Calculated properties

| Crystal | Symmetry | Method | Result |
|---|---|---|---|
| Hf3Pt2Se10 | C2/m | rVV10 | volume of the conventional unit cell 746.5 Å³; number of formula units Z 2 |
| Fe2CuAuP2 | P-4m2, No. 115 | MACE-MPA-0 (machine-learned potential) | volume of the conventional unit cell 83.59 Å³; number of atoms in the cell 6 |
| GaAlBN3 | P3m1 | r2SCAN+rVV10 | unit cell volume 55.36 Å³; number of atoms in the cell 6 |
| Ga2Ni2LuC | I4/mmm, No. 139 | GGA-PBE | conventional cell volume 179.6 Å³; number of atoms in the cell 12 |
| MgCaPCl | R-3m, No. 166 | r2SCAN+D3(BJ) | conventional cell volume (hexagonal axes) 560.7 Å³; number of atoms in the cell 24 |
| LaCdPS | R-3m | r²SCAN | volume of the unit cell (hexagonal axes, Z = 6) 600.8 Å³ |
| PtTiSi | F-43m, No. 216 | PET-MAD-S 1.6+D3(BJ) (machine-learned potential) | unit cell volume (Z = 4) 199.3 Å³ |
| Fe2NaK3O8 | P-3m1, No. 164 | r2SCAN+U | conventional cell volume 215.7 Å³; number of formula units Z 1; volume per atom 15.41 Å³ |